DFT results

Ag$_{6}$CuF$_{8}$ [C2/m]
functional: r²SCAN
electron DOS effective mass: 0.35 m0
N$_{c}$ at 300 K: 5.1e+18 cm^-3
separation between the lowest conduction band and the next one of the same spin: 0.78 eV
energy separation to the opposite-spin conduction band minimum: 0.04 eV
effective mass of a hole (m*$_{h}$): 15 m0
effective hole mass for density of states calculations: 12 m0

Ta3Re2 [I4/mmm]
functional: PBEsol
net magnetization: 0.00 μ_B/atom

Co2TeO3 [C2/c]
functional: r2SCAN+U
mean net atomic charge of Co from Bader analysis: 1.30 e
mean net atomic charge of Te from Bader analysis: 1.14 e
mean net atomic charge of O from Bader analysis: -1.25 e

SrAg2RuF8 [P2/m]
functional: r2SCAN shifted to the HSE06 gap
theoretical offset of the absorption onset above the band gap: 0.04 eV
E$_{onset}$ (direct absorption, α = 10/μm): 2.45 eV
linear absorption coefficient (direct transitions, 589 nm): 0.00 per μm
theoretical maximum power conversion efficiency of a 0.5 μm thick solar cell from direct absorption: 16.3 %

Mg4CoIn [Immm]
functional: r²SCAN
N_3d(E$_{F}$) of Co in states/(eV·Co atom): 0.32
N_5s(E$_{F}$) of In in states/(eV·In atom): 0.025
N_5p(E$_{F}$) of In in states/(eV·In atom): 0.55

Hf2AlSi3 [Amm2]
functional: r²SCAN
mean Bader basin volume V$_{Bader}$ of Hf: 14.1 Å³
mean Bader basin volume V$_{Bader}$ of Al: 11.2 Å³
mean Bader basin volume V$_{Bader}$ of Si: 19.9 Å³

Ca5Al2Sb6 [Pbam]
functional: HSE06 + spin-orbit coupling
undoped thermopower S at 300 K with relaxation time inversely proportional to the DOS: -345 μV/K
undoped thermopower S at 600 K with relaxation time inversely proportional to the DOS: -124 μV/K
undoped thermopower S at 900 K with relaxation time inversely proportional to the DOS: -19 μV/K

alluaudite Fe$_{2}$MnNa$_{2}$O$_{12}$P$_{3}$
functional: r2SCAN+U shifted to the HSE06 gap
theoretical offset of the absorption onset above the band gap: 0.00 eV
E$_{onset}$ (direct absorption, α = 10/μm): 1.10 eV
linear absorption coefficient (direct transitions, 589 nm): 0.58 per μm
theoretical maximum power conversion efficiency of a 0.5 μm thick solar cell from direct absorption: 12.9 %

AsSe$_{2}$Tl [P2$_{1}$/c], at the r2SCAN+rVV10 geometry
functional: G0W0@r2SCAN
theoretical minimum direct energy gap: 1.76 eV

PtTeSe on HfS2
functional: r2SCAN+rVV10 with HSE06 band edges
electron barrier from HfS$_{2}$ into PtTeSe: 0.317 eV

AsNbZr [I4/mmm]
functional: HSE06
min. optical phonon freq. at Γ (imag. as negative): 118.1 1/cm

La$_{2}$MgSr [P4mm]
functional: r²SCAN
ρλ along the worst axis: 23.2 ×10⁻¹⁶ Ω m²
spin polarization P of the electric current: -26 %

C$_{12}$H$_{9}$CdCl$_{2}$N$_{3}$ [P$\bar{1}$]
functional: r2SCAN+rVV10 shifted to the HSE06 gap
E$_{onset}$ (direct absorption, α = 1/μm): 3.43 eV
theoretical offset of the absorption onset above the band gap: 0.00 eV
E$_{onset}$ (direct absorption, α = 10/μm): 3.44 eV
linear absorption coefficient (direct transitions, 589 nm): 0.00 per μm
theoretical maximum power conversion efficiency of a 0.5 μm thick solar cell from direct absorption: 1.6 %

amorphous Si63Y19Mg18 oxynitride with 36% N
functional: r²SCAN
remark: a learned potential made the glass
formation energy: -2.374 eV/atom

CoMn$_{5}$ [C2/m]
functional: r²SCAN
fractional change in magnetic moment per fractional change in volume: 0.64
hydrostatic bulk modulus: 95.3 GPa

NdGaO3 [Pnma], neutral Nd vacancy, Nd-rich
functional: r²SCAN
formation energy E$_{f}$: 13.29 eV

ScHTe [P63/mmc]
functional: r²SCAN
misfit strain for the best symmetry-preserving match to Si(111): 2.3 %
minimum matching area on Si(111) within 2% lattice mismatch: 154 Å²
misfit strain for the best simple symmetry-preserving match to Si(111): 2.3 %
misfit strain for the best simple lattice match to Si(111): 2.3 %

Br$_{3}$InMg [Pnma]
functional: LDA
electron effective mass: 0.49 m0

CoCsScSe$_{3}$ [Cmcm]
functional: r2SCAN+rVV10
distance to the convex hull: 0.0 meV/atom
E$_{coh}$ per atom: 4.40 eV/atom
theoretical density: 4.86 g cm⁻³

MoO$_{6}$Ra$_{2}$Y [Immm]
functional: r2SCAN+U
electron DOS effective mass: 1.2 m0
N$_{c}$ at 300 K: 3.5e+19 cm^-3
separation between the lowest conduction band and the next one of the same spin: 0.47 eV
effective mass of a hole (m*$_{h}$): 3.6 m0
effective hole mass for density of states calculations: 4.7 m0
VB effective density of states at 300 K: 2.5e+20 cm^-3

Ba$_{3}$Ga$_{2}$N$_{4}$ [Pnna]
functional: r²SCAN
electron effective mass along the b axis: 0.30 m0
electron effective mass along c: 0.42 m0
a-axis electron effective mass: 0.71 m0

cadmium telluride (CdTe) [Pnnm]
functional: r2SCAN+rVV10
theoretical density: 5.87 g cm⁻³
energy relative to the most stable decomposition products: 40 meV/atom
E$_{coh}$ per atom: 2.39 eV/atom
observed: CdTe (F-43m): cohesive energy 99 kcal/mol; CdTe (sphalerite, F-43m): density 5867 kg/m³

CoMn$_{3}$Si [P2$_{1}$3]
functional: r²SCAN
mean net atomic charge of Mn from Bader analysis: 0.39 e
mean net atomic charge of Co from Bader analysis: -0.78 e
mean net atomic charge of Si from Bader analysis: -0.39 e

AlC$_{2}$Cr$_{2}$V [P6$_{3}$/mmc], double counting: fixed, bands: r2scan, kelvin: 600
functional: r2SCAN+DMFT at 600 K with a fixed double counting
proportion of states on the magnetic ions at the poorer edge of the DMFT band gap, defined as 0 if the gap is absent or set by a broad band: 0.00 %